First-principles data

La2CoAuC (P4/mmm)
functional: GGA-PBEsol
cell volume V (5 atoms): 101.2 Å³
volume per atom: 20.25 Å³

CoSn intermetallic (Pnma)
functional: r²SCAN
cell volume V: 135.7 Å³
number of formula units Z: 4
volume per atom: 16.96 Å³

CaAl2Ge2 (calcium aluminum germanide) (P-3m1)
functional: PET-OMat-S (machine-learned potential)
cell volume V: 109.7 Å³
number of formula units Z: 1

silver zinc iodide (Pmn2_1)
functional: r2SCAN+rVV10
cell volume V: 486.6 Å³
number of formula units Z: 2

Cu8Bi intermetallic (C2/m)
functional: r²SCAN
cell volume V (144 atoms): 2006 Å³

B19 WIr (Pmma)
functional: GGA-PBEsol
cell volume V: 58.98 Å³
number of formula units Z: 2

Te3MoO12 (P4/mmm)
functional: GGA-PBEsol
cell volume V (16 atoms): 217.4 Å³
volume per atom: 13.59 Å³

TiMo2RuN4 (titanium molybdenum ruthenium nitride) (P-3m1)
functional: r2SCAN+SOC
cell volume V: 78.90 Å³
number of atoms in the cell: 8
volume per atom: 9.863 Å³

KZnP (potassium zinc phosphide) (P-6m2)
functional: r²SCAN
cell volume V (Z = 1): 72.80 Å³

In4AlBN6 (P3m1)
functional: PET-OMat-S (machine-learned potential)
cell volume V (Z = 1): 162.7 Å³

YMoN3 (P21/m)
functional: r²SCAN
cell volume V (Z = 2): 153.7 Å³
volume per atom: 15.37 Å³

Y3SnC (Pm-3m)
functional: r2SCAN+rVV10
cell volume V (5 atoms): 115.6 Å³

BaCa2Al2Ga2 intermetallic (R-3m)
functional: r²SCAN
cell volume V (hexagonal axes, Z = 3): 572.9 Å³

Fe6Cu2Al intermetallic (R-3)
functional: r²SCAN
cell volume V (hexagonal axes): 319.1 Å³
number of formula units Z: 3

MoTaNbAlC3 (Pm)
functional: r²SCAN
cell volume V (Z = 2): 163.0 Å³

Ag14Co16Mn4TeO42 (P3)
functional: r2SCAN+U+rVV10
cell volume V (77 atoms): 834.7 Å³

CeIrGe (cerium iridium germanide) (Pnma)
functional: r²SCAN
cell volume V (12 atoms): 236.3 Å³

YbPd2Pt intermetallic (P4/mmm)
functional: r²SCAN
remark: doubtful
cell volume V: 67.63 Å³
number of formula units Z: 1

LaPdAgGa2 intermetallic (I-4m2)
functional: r2SCAN+SOC
cell volume V (10 atoms): 203.6 Å³
volume per atom: 20.36 Å³

V2O3F3 (P1)
functional: r2SCAN+U
cell volume V: 99.60 Å³
number of formula units Z: 1
volume per atom: 12.45 Å³

V7Ni intermetallic (Im-3m)
functional: GGA-PBEsol
cell volume V (Z = 2): 200.1 Å³

Ca2NiH5 (calcium nickel hydride) (Pmn2_1)
functional: r²SCAN
cell volume V (16 atoms): 173.1 Å³

BeSb2 (beryllium antimonide) (I4_1/amd)
functional: r²SCAN
cell volume V: 313.3 Å³
number of formula units Z: 4

SnAs4 (tin arsenide) (I4_1/a)
functional: r²SCAN
cell volume V (20 atoms): 498.8 Å³